According to r2SCAN+rVV10, CuAu(101) on C-ended WC(0001) (tungsten carbide structure) has a work of separation of 3.39 J/m^2, a metal–substrate work of adhesion W_a (not exceeding 2σ_metal) of 2.81 J/m^2, a contact angle θ of 0 ° and an interfacial spacing d of 1.58 Å.